Computed values

orthorhombic Mg₂Ir₂B (Immm)
functional: r²SCAN
density of states at the Fermi energy including spin-orbit interaction: 0.23 per eV per atom
cohesive energy with SOC: 5.03 eV per atom